Simulation summary

* HfNbMoS6 (R3): rVV10 (remark: not the ground state) conventional cell volume (hexagonal axes, Z = 3) 546.7 Å³
* zincblende gallium(III) antimonide: PBE conventional cell volume 239.5 Å³, number of formula units Z 4, volume per atom 29.93 Å³
* Sn2ZnSe3 (I4/mmm): optB88-vdW conventional cell volume 312.0 Å³, number of formula units Z 2
* Mg5ZnS2Te4 (P3m1): PBEsol conventional cell volume 343.3 Å³, number of formula units Z 1, volume per atom 28.61 Å³
* LiAuI4 (P21/c): r2SCAN+D4 conventional cell volume 407.5 Å³, number of formula units Z 2
* BaAuAs (P-6m2, hexagonal): HSE06 conventional cell volume 82.62 Å³, number of atoms in the cell 3, volume per atom 27.54 Å³
* Ti<sub>2</sub>Mo<sub>2</sub>CN (Imm2, orthorhombic): PBEsol conventional cell volume (Z = 2) 148.2 Å³
* cubic SrZrO3 (Pm-3m): SevenNet-0 (machine-learned potential) conventional cell volume (Z = 1) 73.96 Å³